PET-OMat-S+D3(BJ) (machine-learned potential) predicts that In4As3P (P-43m) has a conventional cell volume of 222.6 Å³ and a number of formula units Z of 1.
DFT (r2SCAN) predicts that Sn5SiC6 (Cm) has a cell volume V of 368.9 Å³ and a number of formula units Z of 2.
DFT-PBEsol predicts that BAl4As4Sb (I-4m2) has a volume of the conventional unit cell (Z = 2) of 442.1 Å³.
DFT-PBEsol predicts that Mo3Si4Ge2 (C2) has a volume of the conventional unit cell (18 atoms) of 248.2 Å³.
r2SCAN+rVV10 gives DyScSb (P4/nmm) a cell volume (6 atoms) of 151.2 Å³.
vdW-DF-C09 gives AuCuTl2I6 (I4/mmm) a cell volume V of 689.9 Å³ and a number of formula units Z of 2.
AM05 predicts that WNb2Mo5 (I4/mmm) has a cell volume V of 252.5 Å³ and a number of atoms in the cell of 16.
DFT (r2SCAN) gives FeSe (P4/nmm) a volume of the conventional unit cell (4 atoms) of 89.24 Å³.
SevenNet-0 (machine-learned potential) predicts that Ni3Pt3Co (Imm2) has a volume of the unit cell (14 atoms) of 184.1 Å³.
DFT-PBE predicts that SnPb3 (P-4m2) has a unit cell volume (Z = 1) of 168.6 Å³.
AM05 predicts that monoclinic GeP (C2/m) (remark: it relaxed far from the starting structure) has a unit-cell volume (Z = 12) of 759.1 Å³.
DFT (r2SCAN) predicts that Sn5Au6Pr3 (Pmmn) has a volume of the unit cell of 652.1 Å³ and a number of atoms in the cell of 28.